| Formula | Symmetry | System | Functional | Result | lab value |
|---|---|---|---|---|---|
| SrCu9Si4 | I4/mcm, No. 140 | - | r2SCAN meta-GGA | energy above hull 0.0 meV/atom; cohesive energy 4.21 eV/atom; states at Fermi level 0.16 per eV per atom; unenhanced Sommerfeld coefficient 5.2 mJ/(mol K²); density 6.80 g/cm³ | - |
| MnFeAuAl3 | I4/mmm, No. 139 | - | PBEsol+DMFT | electronic heat capacity coefficient γ 43.902 mJ/(mol K²) | - |
| barium selenide (BaSe) | P63/mmc, No. 194 | - | PET-OMAD-S (machine-learned potential) | entropy at 298.15 K 93.04 J/(mol K) | BaSe (Fm-3m): standard entropy = 89.6 J/(mol K) (298 K) |
| PdPt3Se8 | R-3, No. 148 | +0.8% equibiaxial strain in (0001) | PBEsol+DMFT | electronic heat capacity coefficient γ 14.56 mJ/(mol K²) | - |
| Nb12IrGa3 | Pmmm, No. 47 | - | r2SCAN meta-GGA | energy above hull 17 meV/atom; cohesive energy 6.12 eV/atom; states at Fermi level 0.96 per eV per atom; unenhanced Sommerfeld coefficient 36.3 mJ/(mol K²); density 9.18 g/cm³; formation energy with spin-orbit coupling -0.320 eV/atom | - |
| NbSi | Cmcm | - | r2SCAN, harmonic, at constant volume | harmonic heat capacity at 298 K by r2SCAN 42.8 J/(mol K) | - |
| SrPd9Ge2 | I41/amd, No. 141 | - | r2SCAN meta-GGA | energy above hull 4 meV/atom; cohesive energy 4.34 eV/atom; states at Fermi level 0.38 per eV per atom; unenhanced Sommerfeld coefficient 10.8 mJ/(mol K²); density 9.85 g/cm³ | - |
| NbWAl | Imma | - | PBEsol+DMFT | electronic heat capacity coefficient γ 4.809 mJ/(mol K²) | - |